First-principles data

copper zirconium oxide (Cu2ZrO4) (space group R-3m) | r²SCAN | net spin moment: 0.00 μB per atom
strontium lead plutonium oxide (Sr2PbPuO6) (space group P2_1/c) | r2SCAN+U | net spin moment: 0.00 μB per atom
Ag2Cu2Cl5 (space group P21/m) | r2SCAN+rVV10 | net spin moment: 0.00 μB per atom
Cu3Ba2O4Cl2 (space group I4/mmm) | optB88-vdW | net spin moment: 0.07 μB per atom